Calculated properties

PtGe2 (Pnnm) was studied in optB86b-vdW, where its conventional cell volume equals 107.3 Å³ and its number of formula units Z equals 2.